r²SCAN+rVV10 run on lanthanum iridium telluride La4Ir2Te [R-3m, No. 166] finished: ρλ product along the least favorable axis = 104 ×10⁻¹⁶ Ω m²
r²SCAN run on CrB-type VB [Cmcm] finished: area-averaged γ of the equilibrium crystal shape (ECS) = 3.767 J m-2, area fraction of the dominant facet family in the Wulff shape = 53 %, flatness of the Wulff construction = 1.03, crystal elongation from the Wulff construction = 1.05, sphericity (Wulff construction) = 0.93, energy of formation of a 5 nm nanocrystal = -0.647 eV per atom
r²SCAN run on Ni-Pt compound Ni3Pt2 [P-1, No. 2] finished: Fermi-level DOS including spin-orbit effects = 0.95 per eV per atom, spin-orbit-corrected cohesive energy E_coh = 4.87 eV per atom
r²SCAN+rVV10 run on cadmium aluminum iodide CdAl2I8 [C2/m, No. 12] finished: me* = 0.91 mₑ
r²SCAN+rVV10 run on lanthanum indium bismuth arsenide LaInBiAs [P21/m, No. 11], (001) surface plane finished: specific surface energy = 0.8 J m-2
r²SCAN+rVV10 run on CsCdAlSb2 [Cmme] finished: E_form = -0.4 eV per atom
r²SCAN run on Ba3In(BO3)3 [R-3, No. 148], temperature: 300 K finished: lattice thermal conductivity along the a axis = 2.3 W/(m·K), κL,b = 2.3 W/(m·K), κL,c = 3.0 W/(m·K)
GGA-PBEsol run on indium manganese vanadium fluoride InMnVF6 [P312, No. 149] finished: V/N = 16 Å³/atom
r²SCAN+rVV10 run on TlLaHgTe3 [Cmcm] finished: convex hull distance ΔE_hull = 5 meV per atom, E_coh per atom = 3.41 eV per atom, density ρ = 7.48 g/cc, E_form (SOC) = -0.919 eV per atom
r²SCAN+rVV10 run on barium silver antimonide BaAg2Sb2 [P4/nmm, No. 129] finished: interband imaginary permittivity ε″ at 0.5 eV = 31, interband imaginary permittivity ε″ at 0.75 eV = 18, interband imaginary permittivity ε″ at 1 eV = 8.4, interband imaginary permittivity ε″ at 1.25 eV = 4.9, interband imaginary permittivity ε″ at 1.5 eV = 3.7, interband imaginary permittivity ε″ at 2 eV = 10
r²SCAN run on LaY(PO4)2 [P-3m1] finished: E_form = -3.2 eV per atom
r²SCAN+rVV10 run on glassy S-Se-As (10 at.% Se and 5 at.% As, balance S) (remark: a learned potential made the glass) finished: harmonic lattice specific heat CV at 500 K = 0.611 J g⁻¹ K⁻¹, harmonic lattice specific heat CV at 600 K = 0.620 J g⁻¹ K⁻¹